Calculated properties

With DFT-r2SCAN, we obtain for TaNbN2 (P4/mmm) (on the lattice of TaNbC2) (remark: doubtful) a Fermi-surface average of vF of 8.197 10⁵ m/s.

With PET-OMat-S (machine-learned potential), we obtain for B2 ruthenium aluminide (+1.5% shear deformation between [110] and [001]) a lowest optical-branch frequency at the BZ center (negative for an imaginary mode) of 295.0 1/cm.

With r²SCAN+rVV10, we obtain for KSr2SbTe4 (C2/m, #12) a density of 4.92 g/cm³ and an energy of cohesion of 3.45 eV per atom.

Calculations on Ni3InC (Pm-3m) (wavelength: 633, thickness: 10) with DFT-PBEsol yield a minimum plasma energy over polarizations of 3.91 eV, an ωp,mid/ωp,max (principal values) of 1, a reflectivity at 633 nm of 43 %, a Q_LSP (−ε′/ε″) at 633 nm of 0.00, a lightness in CIE L*a*b* colour space of 69 and an a* of 5.

With DFT-PBE, we obtain for the scandium molybdenum fluoride ScMoF6 (P4/mbm, #127) a largest local moment of 1.62 μB, a saturation magnetisation μ_0M_s of 0.00 T and an energetic preference for ferromagnetism over the lowest-lying alternative ordering of -94 meV per magnetic atom.

Calculations on SrZn2As2 (P-3m1) (on the lattice of SrZn2Sb2) with DFT-PBEsol yield a GH of 21.77 GPa, a Hill-averaged Young's modulus of 49.12 GPa, a C11 of 53.10 GPa, a C12 of 3.37 GPa, a C13 of 7.16 GPa and a C33 of 57.00 GPa.

Calculations on ordered Hg0.5Cd0.5Te (P-4m2, #115) with DFT-PBEsol (remark: without LO-TO splitting) yield a highest-frequency Γ mode without LO–TO splitting of 147 1/cm.

With DFT-r2SCAN, we obtain for Rh2Pt intermetallic (Pnma, #62) a density of 15.59 g/cm³, an energy relative to the most stable decomposition products of 3 meV/atom, an energy of cohesion of 5.52 eV per atom and a D(EF) of 1.53 per eV per atom.

With DFT-PBE, we obtain for the (010) surface of ordered Cd0.75Zn0.25S0.5Se0.5 (Cm, #8) (slab thickness = 8.4 Å) a theoretical minimum direct band gap of 1.587 eV.

Calculations on a sheet of Ge2Si (I4/mmm, #139) (3L) with DFT (LDA) yield a cleavage energy Ecl of 0.91 J/m².

With r²SCAN+rVV10, we obtain for Li2PtO4H4(OH)2 (C2) a density of 4.96 g/cm³, an energy relative to the most stable decomposition products of 75 meV/atom and an energy of cohesion of 3.89 eV per atom.

Calculations on Eu3AsN (Pm-3m, #221) with DFT-r2SCAN yield a density of 7.60 g/cm³, an energy relative to the most stable decomposition products of 40 meV/atom, an energy of cohesion of 4.02 eV per atom and a D(EF) of 0.52 per eV per atom.